First-principles data

We ran vdW-DF-C09 on Fe₂IrCo₂NiGa₂ (P4̄m2) and found that its density of states within about 0.4 eV of the Fermi energy is 0.707 states/eV per atom, its spin polarization near E_F is -42.24 % and its maximum site-projected spin moment is 2.715 μB.
When N incorporated on the S sublattice (N_S) (site 1 of 3) in Ta₄MoS₃Se₇ (Cm) (substituted fraction x = 1/9) is calculated with MS1, the density of states within about 0.4 eV of the Fermi energy is 0.485 states/eV per atom.
When TiTa₃RuCo₇ (R3m) is calculated with r2SCAN, the density of states within about 0.4 eV of the Fermi energy is 1.016 states/eV per atom, the spin polarization near E_F is -6.22 % and the maximum site-projected spin moment is 1.584 μB.
When Al incorporated on the Nb sublattice (Al_Nb) in A15 Nb₃Ge (Pm3̄n) (substituted fraction x = 1/24) is calculated with PBEsol (remark: doubtful: the average over energy may be far from the value at the Fermi level itself, and can even change the other way), the density of states within about 0.4 eV of the Fermi energy is 0.906 states/eV per atom.
We ran BLYP on Au incorporated on the Pd sublattice (Au_Pd) (8-fold site) in BaPd₃Ga₄ (P4/mmm) (16.7% Au substitution) and found that its density of states within about 0.4 eV of the Fermi energy is 0.470 states/eV per atom.
When Mg₂CdTi₃Ru₃Ir₃ (Imm2) is calculated with optB88-vdW, the density of states within about 0.4 eV of the Fermi energy is 0.711 states/eV per atom.
We ran SG4 on a neutral Ba vacancy (next to 12 Ba and 2 Ca) in Ba3Ca (P4/mmm) (32-atom cell) and found that its density of states within about 0.4 eV of the Fermi energy is 1.600 states/eV per atom.
When a neutral Fe-on-Ni antisite (site 1 of 2) in FePdNi6 (P-6m2) (24-atom cell) is calculated with PBEsol, the density of states within about 0.4 eV of the Fermi energy is 1.138 states/eV per atom, the spin polarization near E_F is -60.23 %, the total spin magnetic moment of the cell is 23.18 μB and the maximum site-projected spin moment is 2.898 μB.
When Ni substituting for Zn in RhZnSn (F-43m) (1 in 8) is calculated with PBEsol, the density of states within about 0.4 eV of the Fermi energy is 0.528 states/eV per atom.
When neutral antisite Cu on the Pd sublattice (Cu_Pd) in NbPdCu₄ (F4̄3m) (calculated in a cell of 24 atoms) is calculated with PBEsol, the density of states within about 0.4 eV of the Fermi energy is 0.538 states/eV per atom.
We ran PBEsol on neutral antisite Co on the Si sublattice (Co_Si) (3-fold site) in Co₂Hf₃Si₄ (C2/m) (calculated in a cell of 27 atoms) and found that its density of states within about 0.4 eV of the Fermi energy is 0.589 states/eV per atom.
We ran HSE06 on As incorporated on the Sb sublattice (As_Sb) (4-fold site) in Sr₂PdCu₄Sb₃ (C222) (substituted fraction x = 1/9) and found that its density of states within about 0.4 eV of the Fermi energy is 0.235 states/eV per atom.
When Ti₄NbN₅ (Fmmm) is calculated with r2SCAN, the density of states within about 0.4 eV of the Fermi energy is 0.430 states/eV per atom.
We ran r2SCAN on V₈Ga₄BC₃ (R3m) (+1.6% biaxial strain parallel to (0001)) and found that its density of states within about 0.4 eV of the Fermi energy is 0.549 states/eV per atom, its strain energy is 6.478 meV atom⁻¹ and its average in-plane stress (tensile positive) is 5.141 GPa.
When Ca₂Sn₃Al (P1) is calculated with SOGGA, the density of states within about 0.4 eV of the Fermi energy is 0.478 states/eV per atom.
When Te substituting for As (next to 4 Ga) in Ga3AlN2As2 (P3m1) (12.5% Te) is calculated with PBEsol, the density of states within about 0.4 eV of the Fermi energy is 0.152 states/eV per atom.
When MoPt₂ (I4/mmm) is calculated with AM05, the density of states within about 0.4 eV of the Fermi energy is 0.719 states/eV per atom.
We ran r²SCAN+SOC on Ti10Zn8InGa (I4/mmm) and found that its density of states within about 0.4 eV of the Fermi energy is 0.923 states/eV per atom.
We ran r2SCAN on Fe incorporated on the Cu sublattice (Fe_Cu) in Mg₆Pd₂Cu (P3̄m1) (substituted fraction x = 1/4) and found that its density of states within about 0.4 eV of the Fermi energy is 0.352 states/eV per atom, its spin polarization near E_F is -9.51 %, its total spin magnetic moment of the cell is 2.772 μB and its maximum site-projected spin moment is 2.968 μB.
When Ga₂Al₃O₈ (C2/m) (+1% biaxial strain parallel to (010)) is calculated with LDA, the density of states within about 0.4 eV of the Fermi energy is 0.401 states/eV per atom.
When a neutral P-site vacancy (V_P) (next to 2 Ga and 2 In) in In₃GaP₂Sb₂ (Pm) (calculated in a cell of 32 atoms) is calculated with HSE03, the density of states within about 0.4 eV of the Fermi energy is 0.150 states/eV per atom.
We ran r2SCAN on Be substituting for Al (site 2 of 2) in D022 NbAl3 (I4/mmm) (1 in 27) and found that its density of states within about 0.4 eV of the Fermi energy is 0.201 states/eV per atom.
We ran PBEsol on Cu incorporated on the Pt sublattice (Cu_Pt) (site 1 of 2) in Ti₂CrCoPt₂Al₂ (P4̄m2) (substituted fraction x = 1/8) and found that its density of states within about 0.4 eV of the Fermi energy is 0.668 states/eV per atom, its spin polarization near E_F is 12.93 %, its total spin magnetic moment of the cell is 2.794 μB and its maximum site-projected spin moment is 1.126 μB.
When ordered LaAl₀.₅Ga₀.₅ (C2) is calculated with HSE03, the density of states within about 0.4 eV of the Fermi energy is 0.889 states/eV per atom.